r²SCANh predicts that rhombohedral AlY₃O₆ [R3̄] has a calculated least direct gap of 6.16 eV, a density of 4.99 g/cm³ and an energy above competing phases of 62 meV/atom.

PBEsol+DMFT predicts that Fe10SiGe [C2/m] has a largest lasting moment of a d shell in the paramagnet of 2.250 μB and a largest instantaneous moment of a d shell of 2.558 μB.

DFT-r2SCAN gives tetragonal AlRh₄Y₂Ge₃ [P4̄m2] a bulk modulus of 151 GPa.

DFT-r2SCAN predicts that tetragonal Zn₂AgPd₉ [P4/mmm] has a formation energy of -0.23 eV/atom.

LDA+SOC gives cubic V₄WNb [F4̄3m] a density of states within about 0.2 eV of the Fermi level of 0.616 states/eV per atom.

r²SCAN+rVV10 predicts that an orthorhombic calcium bromide (100)/tetragonal zinc tin arsenide (110) stack has a work of separation of 0.46 J/m², a shortest distance across of 2.62 Å and an interface dipole of 0.82 eV.

DFT-r2SCAN predicts that rhombohedral Sc₃MgY₃Se₈ [R3̄m] has an interband ε2 (0.5 eV) of 6.9, an interband ε2 (0.75 eV) of 2.3, an interband ε2 (1 eV) of 2.9, an interband ε2 (1.25 eV) of 4.3, an interband ε2 (1.5 eV) of 2.9 and an interband ε2 (2 eV) of 1.5.

DFT-r2SCAN predicts that tetragonal InTaRu₂ [P4/mmm] has a formation energy of -0.41 eV/atom.

PBEsol0 gives the neutral Se vacancy (site 1 of 2) in triclinic Zn₂HgSeTe₂ [P1] (24-atom host supercell) a calculated widest gap near the Fermi level of 1.857 eV and a calculated gap between filled and empty levels of 1.857 eV.

MACE-MPA-0 (machine-learned potential) predicts that orthorhombic Sn₄CuLiZrHf [Pmm2] has a volume of 20.3 Å³/atom.

DFT-r2SCAN gives orthorhombic Sc₂Cu₂Ba₄O₉ [Fmmm] a gap slope with pressure of -18.6 meV/GPa, a calculated gap slope with log volume of 1.92 eV, a calculated least direct gap slope with log volume of 2.05 eV, a log moment slope with log volume of 3.44 and a hydrostatic bulk modulus of 103 GPa.

PET-OMat-S (machine-learned potential) predicts that tetragonal NiTa₂ [I4/mmm] has a lowest optical phonon at the zone centre (negative if imaginary) of 96.84 cm⁻¹.